DFT results

SnZn2SiN4 (Pmn21, No. 31), calculated at 300 K
functional: DFT (r2SCAN)
lattice thermal conductivity (a): 40 W/(m K)
lattice thermal conductivity (b): 32 W/(m K)
lattice thermal conductivity (c): 41 W/(m K)

TiTaMo2 (Fm-3m)
functional: DFT (r2SCAN)
shear modulus: 42.0 GPa
Young's modulus: 118 GPa
Poisson ratio: 0.41
density: 10.8 g/cm³
hydrostatic bulk modulus: 209 GPa
universal anisotropy index: 0.57

NaAs2S3 (Cm, No. 8)
functional: r2SCAN+rVV10
calculated band gap: 1.9 eV

In3AsTe3 (Cm, No. 8)
functional: r2SCAN+rVV10
energy of formation: -0.4 eV/atom

IrNiSr2Ge2 (Ibam, No. 72)
functional: r2SCAN+rVV10
elastic constant (C11): 124 GPa
elastic constant (C12): 21.7 GPa
elastic constant (C13): 17.7 GPa
elastic constant (C22): 25.1 GPa
elastic constant (C23): 19.8 GPa
elastic constant (C33): 117 GPa

chalcopyrite AlAgTe2, H interstitial defect
functional: r2SCAN, against HSE06's band edges
defect's donor level, below the conduction-band bottom: 1.19 eV
defect's deepest level, from the nearer band edge: 0.88 eV
defect's acceptor level, above the valence-band top: 0.88 eV
formation energy of interstitial H⁺ at the valence-band top: 1.05 eV

Mg4TeSe3 (P3m1, No. 156)
functional: r2SCAN+rVV10
bulk modulus: 47 GPa

CdMg2SeS2 (Cmc21, No. 36), calculated at 300 K
functional: r2SCAN+rVV10
frequency below which heat is carried (50%): 34 cm-1
frequency below which heat is carried (90%): 136 cm-1

K2GeO2 (P-1)
functional: DFT (r2SCAN)
nearest neighbours (Ge–O): 1.79 Å
nearest neighbours (K–O): 2.66 Å

Cu2CdSiS4(010)/gallium selenide (0001) (P63/mmc) stack
functional: r2SCAN+rVV10
work of separation: 0.28 J/m²
shortest distance across: 3.24 Å
interface dipole: 0.23 eV

SnCo10B3 (Fm-3m, No. 225)
functional: DFT (r2SCAN)
volume: 10 Å³/atom

Ga4CdSb4S (Cm, No. 8), (11-4) slab
functional: HSE06, as a correction to r2SCAN+rVV10
surface ionisation energy by HSE06: 4.90 eV
surface electron affinity by HSE06 at the most stable face: 3.80 eV

Sn2Pd2NbY (Pmn21, No. 31)
functional: r2SCAN+SOC
remark: The undoped crystal's own electrons and holes change the coefficient by 10 μV/K or more up to 10¹⁹ per cm³ at 600 K and up to 10²⁰ at 900 K, and the second set's often at heavier doping and lower temperature too. Those values, of which some even have their sign reversed, hang on the gap, and on giving electrons and holes the same relaxation time. HSE06 gives these bands a gap of 0.54 eV
undoped Seebeck coefficient (300 K): -99 μV/K
undoped Seebeck coefficient (600 K): -97 μV/K
undoped Seebeck coefficient (900 K): -79 μV/K

Cs2RbMg3H9 (R-3m), -3% uniaxial strain along [11-20], other dimensions held
functional: hybrid DFT (HSE06)
calculated band gap: 3.9 eV

N2H7VO5P (P21, No. 4)
functional: r2SCAN+U+rVV10
switching barrier upper bound: 123 meV/atom

GaInBAs3 (Imm2, No. 44), Ge on the As site (next to 2 B), 1/15 substitution
functional: hybrid DFT (HSE06)
remark: doubtful: it includes the strain energy of another functional's geometry
substitution energy: 0.9 eV

Ni9VHf2 (P4/mmm, No. 123)
functional: r2SCAN+SOC
magnetic anisotropy constant: -0.13 MJ/m³
magnetic anisotropy energy: -0.12 meV per magnetic atom
spin magnetisation: 0.11 T

LiBrF6 (R-3m, No. 166)
functional: DFT (LDA)
calculated band gap: 3.6 eV

WUTlO6 (Imma, No. 74)
functional: r2SCAN+U
electron density of states mass: 2.8 m_e
effective density of conduction states at 300 K: 1.2e+20 per cm³
distance to the next conduction band of its spin: 0.00 eV
hole density of states mass: 29 m_e
effective density of valence states at 300 K: 4e+21 per cm³
distance to the next valence band of its spin: 0.00 eV

Ag2Ga2Se3S (C2)
functional: DFT (r2SCAN)
remark: signs depend on the cell's orientation
Pockels coefficient (r12): 3.12 pm/V
Pockels coefficient (r32): -2.97 pm/V
Pockels coefficient (r43): -2.96 pm/V
Pockels coefficient (r61): 2.76 pm/V
Pockels coefficient (r63): -2.42 pm/V
Pockels coefficient (r52): -2.31 pm/V

Rb3NpS4 (P2/c)
functional: r2SCAN+rVV10 shifted to the HSE06 gap
calculated onset above band gap: 0.05 eV
onset of direct absorption at 10 per μm: 1.35 eV
direct absorption at 589 nm: 11 per μm
efficiency of an ideal solar cell 0.5 μm thick by direct absorption: 31.3 %

SnPdAs (P21/c, No. 14)
functional: DFT (r2SCAN)
volume: 20 Å³/atom

C16H20N10O8Zn (P-1, No. 2)
functional: r2SCAN+rVV10 shifted to the HSE06 gap
onset of direct absorption at 1 per μm: 4.55 eV
calculated onset above band gap: 0.04 eV
onset of direct absorption at 10 per μm: 4.84 eV
direct absorption at 589 nm: 0.00 per μm
efficiency of an ideal solar cell 0.5 μm thick by direct absorption: 0.0 %

CsNpP2O8 (P-3, No. 147), neptunium-237 Mössbauer spectra
functional: DFT (r2SCAN)
isomer shift against NpAl2 (Np): -36 mm/s